First-principles data

* C4H5BrN2O in P-1, triclinic: PET-MAD-S 1.6+D3(BJ) (machine-learned potential) unit cell volume (26 atoms) 280.4 Å³